First-principles data

Compound  Space group  Method  Result
AcBi12Sc11O36  No. 1  r2SCANh  volume of the unit cell (Z = 1) 836.4 Å³
SnGeS2  P21/c  rev-vdW-DF2  volume of the unit cell 364.7 Å³; number of atoms in the cell 16; volume per atom 22.80 Å³
ordered Mg0.5Cd0.5WO3  No. 146  DFT-PBE  volume of the unit cell (hexagonal axes) 352.4 Å³; number of atoms in the cell 30
In2AlAs3  No. 36  r2SCAN+rVV10  volume of the unit cell 626.6 Å³; number of atoms in the cell 24
α-tantalum hemicarbide  -  r2SCANh  volume of the unit cell 41.22 Å³; number of formula units Z 1
Rb2SmTiSe4  R-3m  r2SCAN+rVV10  volume of the unit cell (hexagonal axes) 687.4 Å³; number of atoms in the cell 24; volume per atom 28.64 Å³
Ti2Nb3Ge3  Cmcm  DFT-r2SCAN  volume of the unit cell (32 atoms) 521.3 Å³
TiRuOsGe  No. 129  DFT-r2SCAN  volume of the unit cell (8 atoms) 111.4 Å³; volume per atom 13.92 Å³
Tm4AuN3  No. 63  DFT-r2SCAN  volume of the unit cell 503.4 Å³; number of formula units Z 4
ordered Ca0.5Sr0.5O2  No. 97  DFT-PBEsol  volume of the unit cell (12 atoms) 148.4 Å³
Fe2P-type Pt2Ge  -  DFT-PBEsol  volume of the unit cell 136.9 Å³; number of atoms in the cell 9
Tl3Hg2Cl7  No. 139  r2SCAN+rVV10  volume of the unit cell 701.5 Å³; number of atoms in the cell 24
GaO  Immm  DFT-PBEsol  volume of the unit cell 107.3 Å³; number of atoms in the cell 8
ScMnNiRh  Pmmm  optPBE-vdW  volume of the unit cell (Z = 1) 59.17 Å³
Hf8Ru3Zn  No. 123  DFT-PBEsol  volume of the unit cell (12 atoms) 219.2 Å³; volume per atom 18.27 Å³
In3NAs2  No. 44  HISS  volume of the unit cell (12 atoms) 273.9 Å³